[r2SCAN] MoRuN [P4/nmm]: unit cell volume = 68.55 Å³, number of formula units Z = 2
[r2SCAN+rVV10] AgBaAsSe3 [C2/m, No. 12]: cell volume (24 atoms) = 669.1 Å³